## SnSr3Cl8 (space group I4/mmm)
r²SCAN+rVV10 results
cell volume V (Z = 2): 664.8 Å³